Simulation summary

DFT (PBEsol) predicts that TiNb3Mo2Al4 [P1, No. 1] has a cell volume (Z = 1) of 159.9 Å³.